DFT results

- N2ScZr (space group R-3m), spin-orbit: if heavy: r²SCAN electrical resistivity due to phonon scattering at room temperature in the direction of highest conductivity (r²SCAN plus any spin-orbit coupling correction) 13.16 μΩ cm, resistivity anisotropy ρ_max/ρ_min (r2SCAN, with any spin-orbit correction) 1.07, phonon contribution to the resistivity at 77 K from Ziman's formula with the r2SCAN functional and any spin-orbit coupling (SOC) correction 0.74 μΩ cm, phonon-limited temperature coefficient of resistivity α (300 K) 0.475 % per K, τ_Drude (300 K, r2SCAN, SOC-corrected where applicable) 8.5 fs, Drude plasma frequency from r2SCAN, SOC-corrected where applicable 6.55 eV